TlDySe2 (R-3m), Tl on Se's site | r²SCAN+rVV10 with HSE06 band edges (remark: further charges may be stable) | photoluminescence linewidth at 300 K for recombination of a valence-band hole with the defect in charge state -1 0.29 eV
scandium(III) selenite (P63/m, no. 176), V_O defect, site multiplicity 12, Wyckoff letter i, coordinates 0.17, 0.75, 0.58 | r²SCAN with HSE06 band edges (remark: further charges may be stable) | photoluminescence linewidth at 300 K for recombination of a conduction-band electron with the defect in charge state +1 0.70 eV
Ba3Sr3Sb2N2 (P63/mmc, no. 194), C_N defect | r²SCAN+rVV10 with HSE06 band edges | photoluminescence linewidth at 300 K for recombination of a valence-band hole with the defect in charge state -1 0.31 eV
YCuSe2 (C2/m, no. 12), Se_i defect | r²SCAN with HSE06 band edges (remark: further charges may be stable) | photoluminescence linewidth at 300 K for recombination of a valence-band hole with the defect in charge state -1 0.48 eV
rhombohedral lithium metaniobate (R3c, no. 161), Al_Li defect | DFT-HSE06 (remark: further charges may be stable) | photoluminescence linewidth at 300 K for recombination of a valence-band hole with the defect in charge state +1 0.60 eV
layered perovskite lanthanum dititanate (P21, no. 4), Ho_La defect, crystallographic site 2a located at 0.28, 0.1, 0.61 | DFT-HSE06 | photoluminescence linewidth at 300 K for recombination of a valence-band hole with the defect in charge state -1 0.68 eV
Ba3AlF9 (Pnma, no. 62), Si_Al defect | r²SCAN with HSE06 band edges | photoluminescence linewidth at 300 K for recombination of a valence-band hole with the defect in charge state -3 0.71 eV
collinsite (Ca2Mg(PO4)2·2H2O), V_H defect, site multiplicity 2, Wyckoff letter i, coordinates 0.08, 0.17, 0.68 | r²SCAN with HSE06 band edges | photoluminescence linewidth at 300 K for recombination of a conduction-band electron with the defect in charge state 0 0.97 eV
cadmium silicon diphosphide chalcopyrite, Si_P defect | r²SCAN with HSE06 band edges | photoluminescence linewidth at 300 K for recombination of a conduction-band electron with the defect in charge state 0 0.24 eV
Mg2Al2S5 (P-3m1), Si on Al's site | r²SCAN+rVV10 with HSE06 band edges | photoluminescence linewidth at 300 K for recombination of a valence-band hole with the defect in charge state -1 0.58 eV
1:2 ordered perovskite barium magnesium tantalum oxide, F_O defect, site multiplicity 6, Wyckoff letter i, coordinates 0.17, 0.83, 0.68 | r²SCAN with HSE06 band edges (remark: further charges may be stable) | photoluminescence linewidth at 300 K for recombination of a valence-band hole with the defect in charge state 0 0.66 eV
InAlTe₃ (Cc, #9), Dy-for-In substitution | r²SCAN+rVV10 with HSE06 band edges | photoluminescence linewidth at 300 K for recombination of a valence-band hole with the defect in charge state -2 0.43 eV
BaZn2(AsO4)2 (P21/c, no. 14), V_Ba defect | r²SCAN with HSE06 band edges | photoluminescence linewidth at 300 K for recombination of a conduction-band electron with the defect in charge state -1 0.69 eV
In3GaO6 (Ia-3, no. 206), Co_Ga defect | r²SCAN with HSE06 band edges | photoluminescence linewidth at 300 K for recombination of a conduction-band electron with the defect in charge state +1 0.48 eV
AlAsO4 (P3121), Si on As's site | r²SCAN with HSE06 band edges (remark: further charges may be stable) | photoluminescence linewidth at 300 K for recombination of a conduction-band electron with the defect in charge state 0 0.77 eV
CsErCdTe3 (Cmcm, no. 63), Cd_Cs defect | r²SCAN+rVV10 with HSE06 band edges | photoluminescence linewidth at 300 K for recombination of a conduction-band electron with the defect in charge state 0 0.46 eV